r2SCAN predicts that VZn (space group P2₁/m, no. 11) has an occupation n_3d per V atom of 4.1, a centre of gravity of the occupied V 3d states with respect to the Fermi energy of -1.44 eV, an occupation n_3d per Zn atom of 9.9 and a centre of gravity of the occupied Zn 3d states with respect to the Fermi energy of -7.51 eV.